Calculated properties

K2TlBO3 in Pmmn, orthorhombic by HSE06 -> calculated direct band gap 3.49 eV, calculated energy gap including spin-orbit interaction 3.34 eV, calculated smallest same-k valence-to-conduction gap with SOC 3.34 eV
orthorhombic palladium diselenide by HSE06 -> calculated direct band gap 1.24 eV